When InGeSe (R-3m) (at 600 K) is calculated with r2SCAN+rVV10, the median v_g of heat-carrying phonons along the κ_max direction is 1.5 km s⁻¹ and the median relaxation time of heat-carrying phonons along the highest-κ direction is 22 ps.
We ran r2SCAN+rVV10 on monoclinic La₂Br₅ (P2₁/m) (at 600 K) and found that its median group velocity of heat-carrying phonons along the direction of lowest thermal conductivity is 1.0 km s⁻¹ and its κ-weighted median phonon lifetime for transport along the least conductive direction is 7.2 ps.